Calculated properties

| compound | space group | system | theory | remark | result |
|---|---|---|---|---|---|
| alpha′-digallium trisulfide | Cc | p-type conduction | r2SCAN+SOC | - | maximum power factor per unit relaxation time (PF/τ) at 300 K 11 ×10¹⁰ W/(m K² s); maximum power factor per unit relaxation time (PF/τ) at 600 K 23 ×10¹⁰ W/(m K² s); maximum power factor per unit relaxation time (PF/τ) at 900 K 29 ×10¹⁰ W/(m K² s) |
| NbOCl3 (niobium oxide trichloride) | P-421m | p-type conduction | r2SCAN+SOC | The holes are so heavy that they may hop rather than move in bands, which the calculation assumes | maximum power factor per unit relaxation time (PF/τ) at 300 K 12 ×10¹⁰ W/(m K² s) |
| Sr2AuSb | Fm-3m | holes | HSE06+SOC | - | maximum S²σ/τ at 300 K for abs(S) ≥ 100 μV/K 16 ×10¹⁰ W/(m K² s); maximum S²σ/τ at 600 K for abs(S) ≥ 100 μV/K 65 ×10¹⁰ W/(m K² s) |
| NZP-type calcium titanium phosphate | - | p-type conduction | r2SCAN+SOC | The holes are so heavy that they may hop rather than move in bands, which the calculation assumes | maximum power factor per unit relaxation time (PF/τ) at 300 K 5.3 ×10¹⁰ W/(m K² s); maximum power factor per unit relaxation time (PF/τ) at 600 K 4.5 ×10¹⁰ W/(m K² s); maximum power factor per unit relaxation time (PF/τ) at 900 K 4.2 ×10¹⁰ W/(m K² s) |
| F6GaInSn | P3m1 | mobile electrons | r2SCAN+SOC | - | maximum S²σ/τ at 300 K for abs(S) ≥ 100 μV/K 4.6 ×10¹⁰ W/(m K² s); maximum S²σ/τ at 600 K for abs(S) ≥ 100 μV/K 19 ×10¹⁰ W/(m K² s) |
| CsTbS2 | R-3m | holes | HSE06 | - | maximum power factor per unit relaxation time (PF/τ) at 300 K 11 ×10¹⁰ W/(m K² s); maximum power factor per unit relaxation time (PF/τ) at 600 K 35 ×10¹⁰ W/(m K² s); maximum power factor per unit relaxation time (PF/τ) at 900 K 60 ×10¹⁰ W/(m K² s) |
| Al2Ge2O8Sr | P-3 | mobile electrons | HSE06+SOC | - | maximum power factor per unit relaxation time (PF/τ) at 300 K 2.8 ×10¹⁰ W/(m K² s); maximum power factor per unit relaxation time (PF/τ) at 600 K 7.7 ×10¹⁰ W/(m K² s); maximum power factor per unit relaxation time (PF/τ) at 900 K 14 ×10¹⁰ W/(m K² s) |
| Ag3As2O8Sc | C2/m | p-type conduction | r2SCAN+SOC | The undoped crystal's own electrons and holes change the coefficient by 10 μV/K or more up to 10¹⁸ per cm³ at 900 K, and the second set's often at heavier doping and lower temperature too. Those values hang on the gap, and on giving electrons and holes the same relaxation time. r2SCAN usually makes a gap too narrow. HSE06 gives these bands a gap of 2.61 eV; The holes are so heavy that they may hop rather than move in bands, which the calculation assumes | maximum power factor per unit relaxation time (PF/τ) at 300 K 11 ×10¹⁰ W/(m K² s); maximum power factor per unit relaxation time (PF/τ) at 600 K 11 ×10¹⁰ W/(m K² s); maximum power factor per unit relaxation time (PF/τ) at 900 K 8.6 ×10¹⁰ W/(m K² s) |
| chalcopyrite silver selenogallate | - | mobile electrons | r2SCAN+SOC | - | maximum power factor per unit relaxation time (PF/τ) at 300 K 1.2 ×10¹⁰ W/(m K² s); maximum power factor per unit relaxation time (PF/τ) at 600 K 3.3 ×10¹⁰ W/(m K² s); maximum power factor per unit relaxation time (PF/τ) at 900 K 6.0 ×10¹⁰ W/(m K² s) |
| α-ruthenium tetraphosphide | P21/c | mobile electrons | HSE06+SOC | - | maximum power factor per unit relaxation time (PF/τ) at 300 K 30 ×10¹⁰ W/(m K² s); maximum power factor per unit relaxation time (PF/τ) at 600 K 63 ×10¹⁰ W/(m K² s); maximum power factor per unit relaxation time (PF/τ) at 900 K 84 ×10¹⁰ W/(m K² s) |
| Cu2HgGeTe2S2 | Fmm2 | electrons | HSE06+SOC | - | maximum S²σ/τ at 300 K for abs(S) ≥ 100 μV/K 2.2 ×10¹⁰ W/(m K² s) |
| chalcostibite copper antimony disulphide | Pnma | p-type conduction | r2SCAN+SOC | The undoped crystal's own electrons and holes change the coefficient by 10 μV/K or more up to 10¹⁹ per cm³ at 900 K, and the second set's often at heavier doping and lower temperature too. Those values, of which some even have their sign reversed, hang on the gap, and on giving electrons and holes the same relaxation time. r2SCAN usually makes a gap too narrow | maximum power factor per unit relaxation time (PF/τ) at 300 K 14 ×10¹⁰ W/(m K² s); maximum power factor per unit relaxation time (PF/τ) at 600 K 36 ×10¹⁰ W/(m K² s); maximum power factor per unit relaxation time (PF/τ) at 900 K 54 ×10¹⁰ W/(m K² s) |